Simulation summary

triclinic Ca₂LaMoO₆ (P1̄, no. 2) was studied in r2SCAN+U, where its elastic stiffness constant C24 equals -2.5 GPa, its elastic stiffness constant C25 equals -5.2 GPa, its elastic stiffness constant C26 equals 4.7 GPa, its elastic stiffness constant C34 equals -4.2 GPa, its elastic stiffness constant C35 equals 6.3 GPa and its elastic stiffness constant C36 equals 1.1 GPa.
Within r2SCAN+rVV10, trigonal CaSn₂Te₃ (P3̄m1, no. 164) is found to have a bulk elastic modulus of 44 GPa.
orthorhombic ordered Cd₀.₂Zn₀.₈Se₀.₈S₀.₂ (Imm2, no. 44) was studied in r2SCAN meta-GGA, where its per-atom electron population of the occupied Cd(4d) states equals 10, its centre of gravity of the occupied Cd 4d states with respect to the top of the valence band equals -7.96 eV, its per-atom electron population of the occupied Zn(3d) states equals 10, its centre of gravity of the occupied Zn 3d states with respect to the top of the valence band equals -6.32 eV, its per-atom electron population of the occupied Se(4p) states equals 5.2 and its centre of gravity of the occupied Se 4p states with respect to the top of the valence band equals -2.35 eV.
Within r2SCAN meta-GGA, Al on Si's site next to interstitial H in ZrSiO4 (I41/amd) is found to have a pair binding energy (energy released on pairing) for (Al_Si-Hᵢ)⁰ formed from Al_Si⁻ + Hᵢ⁺ of 0.76 eV and a pair binding energy (energy released on pairing) for (Al_Si-Hᵢ)²⁻ formed from Al_Si⁻ + Hᵢ⁻ of -0.18 eV.
Within r2SCAN+rVV10, hexagonal Rb3Bi (P63/mmc) is found to have a conduction-band density-of-states effective mass of 0.11 m0, an electron effective density of states (Nc) at 300 K of 8.6e+17 cm^-3, an energy separation between the two lowest conduction bands of 2.01 eV, a hole effective mass of 2.5 m0, a m*_DOS,h of 6.8 m0 and a hole effective density of states (Nv) at 300 K of 4.5e+20 cm^-3.
cubic Sc₃ZnC (Pm3̄m, no. 221) was studied in r2SCAN meta-GGA, where its shear modulus equals 74 GPa and its elastic modulus (E) equals 178 GPa.
tetragonal Sc₂TiGaC (P4/mmm, no. 123) was studied in r2SCAN meta-GGA, where its unit-cell parameter a equals 4.431 Å, its lattice constant c equals 4.207 Å, its crystallographic density D_x equals 4.412 g/cm3 and its mean NN distance equals 2.339 Å.
Within r2SCAN+rVV10, a-Ga₅Ge₂₅Se₇₀ (remark: a learned potential made the glass) is found to have a mass density ρ_m of 4.16 g/cm3.